DFT results

## RuOsIrBe (P4mm, No. 99)
r²SCAN results
formation energy: -0.2 eV per atom

## defect chalcopyrite CdAl2Se4 (I-4, No. 82)
r²SCAN results
remark: without LO-TO splitting
highest zone-center phonon: 373 cm⁻¹